First-principles data

We ran r2SCAN+rVV10, harmonic, at constant volume on SbPI6 in R3, #146 and found that its isochoric heat capacity at 298 K from r2SCAN harmonic lattice dynamics is 194.4 J/(mol K).
We ran r2SCAN+rVV10, harmonic, at constant volume on ordered Na0.5Li0.5Cl in P4/mmm, #123 and found that its isochoric heat capacity at 298 K from r2SCAN harmonic lattice dynamics is 47.0 J/(mol K).